First-principles data

| crystal | symmetry | method | result |
|---|---|---|---|
| hexagonal La<sub>6</sub>PtSb<sub>2</sub> | P-62m, No. 189 | r²SCAN+rVV10 | mean Bader basin volume (La) 27.9 Å³; mean Bader basin volume (Pt) 33.8 Å³; mean Bader basin volume (Sb) 40.0 Å³ |
| monoclinic Y<sub>4</sub>SiBiSe<sub>2</sub> | P2/m, No. 10 | r²SCAN+rVV10 | mean Bader basin volume (Y) 16.4 Å³; mean Bader basin volume (Si) 35.3 Å³; mean Bader basin volume (Bi) 40.2 Å³; mean Bader basin volume (Se) 33.7 Å³ |
| cubic mercury selenide (HgSe) | Pm-3n, No. 223 | r²SCAN+rVV10 | mean Bader basin volume (Hg) 28.7 Å³; mean Bader basin volume (Se) 32.8 Å³ |
| tetragonal Si<sub>2</sub>BP | I-42d, No. 122 | r²SCAN | mean Bader basin volume (Si) 8.8 Å³; mean Bader basin volume (B) 18.2 Å³; mean Bader basin volume (P) 25.0 Å³ |
| BaEuMgTe3 | Cmcm | r²SCAN+rVV10 | mean Bader basin volume (Ba) 29.8 Å³; mean Bader basin volume (Eu) 21.6 Å³; mean Bader basin volume (Mg) 7.2 Å³; mean Bader basin volume (Te) 51.2 Å³ |
| Sc3Fe2Ga6 | Pnma | r²SCAN | mean Bader basin volume (Sc) 11.6 Å³; mean Bader basin volume (Fe) 14.4 Å³; mean Bader basin volume (Ga) 19.0 Å³ |
| tetragonal Ag<sub>5</sub>Zn<sub>4</sub>In | P4/mmm, No. 123 | r²SCAN | mean Bader basin volume (Ag) 18.2 Å³; mean Bader basin volume (Zn) 13.2 Å³; mean Bader basin volume (In) 20.1 Å³ |
| monoclinic Ca<sub>2</sub>SnN | P2<sub>1</sub>/m, No. 11 | r²SCAN | mean Bader basin volume (Ca) 14.3 Å³; mean Bader basin volume (Sn) 42.1 Å³; mean Bader basin volume (N) 20.8 Å³ |
| hexagonal Hf4AuInN2 | P-6m2, hexagonal | r²SCAN | mean Bader basin volume (Hf) 13.8 Å³; mean Bader basin volume (Au) 25.3 Å³; mean Bader basin volume (In) 25.8 Å³; mean Bader basin volume (N) 12.1 Å³ |
| monoclinic Pt<sub>3</sub>AgB | C2/m, No. 12 | r²SCAN | mean Bader basin volume (Pt) 17.0 Å³; mean Bader basin volume (Ag) 15.7 Å³; mean Bader basin volume (B) 5.8 Å³ |
| hexagonal Ti<sub>6</sub>Sb<sub>2</sub>P | P-62m, No. 189 | r²SCAN | mean Bader basin volume (Ti) 12.5 Å³; mean Bader basin volume (Sb) 29.8 Å³; mean Bader basin volume (P) 21.8 Å³ |
| beta-Zn<sub>2</sub>(SeO<sub>3</sub>)Cl<sub>2</sub> | - | r²SCAN+rVV10 | mean Bader basin volume (Zn) 10.7 Å³; mean Bader basin volume (Se) 16.1 Å³; mean Bader basin volume (Cl) 31.3 Å³; mean Bader basin volume (O) 13.9 Å³ |
| tetragonal Sr<sub>2</sub>Rh<sub>7</sub>P<sub>6</sub> | P-42<sub>1</sub>m, No. 113 | r²SCAN | mean Bader basin volume (Sr) 17.8 Å³; mean Bader basin volume (Rh) 17.1 Å³; mean Bader basin volume (P) 16.4 Å³ |
| monoclinic RhVTe<sub>4</sub> | Cm, No. 8 | r²SCAN+rVV10 | mean Bader basin volume (Rh) 17.4 Å³; mean Bader basin volume (V) 11.0 Å³; mean Bader basin volume (Te) 30.6 Å³ |
| triclinic Sr<sub>8</sub>La<sub>3</sub>Ru<sub>3</sub>O<sub>21</sub> | P1, No. 1 | r²SCAN | mean Bader basin volume (Sr) 16.5 Å³; mean Bader basin volume (La) 19.0 Å³; mean Bader basin volume (Ru) 9.4 Å³; mean Bader basin volume (O) 14.4 Å³ |
| rhombohedral BaCu<sub>4</sub>As<sub>2</sub> | R-3m, No. 166 | r²SCAN | mean Bader basin volume (Ba) 26.8 Å³; mean Bader basin volume (Cu) 13.1 Å³; mean Bader basin volume (As) 23.0 Å³ |
| trigonal K<sub>3</sub>Y(PO<sub>4</sub>)<sub>2</sub> | P-3m1, No. 164 | r²SCAN | mean Bader basin volume (K) 19.2 Å³; mean Bader basin volume (Y) 12.2 Å³; mean Bader basin volume (P) 2.8 Å³; mean Bader basin volume (O) 16.8 Å³ |
| monoclinic KAmSiS<sub>4</sub> | P2<sub>1</sub>, No. 4 | r²SCAN+rVV10 | mean Bader basin volume (K) 21.5 Å³; mean Bader basin volume (Am) 20.0 Å³; mean Bader basin volume (Si) 5.4 Å³; mean Bader basin volume (S) 31.8 Å³ |
| monoclinic Ni<sub>2</sub>MnTe<sub>3</sub> | C2/m, No. 12 | r²SCAN | mean Bader basin volume (Ni) 14.1 Å³; mean Bader basin volume (Mn) 12.7 Å³; mean Bader basin volume (Te) 30.9 Å³ |
| trigonal CaAgAu<sub>2</sub>Zn<sub>2</sub> | P-3m1, No. 164 | r²SCAN | mean Bader basin volume (Ca) 13.8 Å³; mean Bader basin volume (Ag) 17.9 Å³; mean Bader basin volume (Au) 26.7 Å³; mean Bader basin volume (Zn) 14.8 Å³ |
| orthorhombic CuCdSnO<sub>4</sub> | Imma, No. 74 | r²SCAN+U | mean Bader basin volume (Cu) 10.0 Å³; mean Bader basin volume (Cd) 16.7 Å³; mean Bader basin volume (Sn) 10.0 Å³; mean Bader basin volume (O) 13.2 Å³ |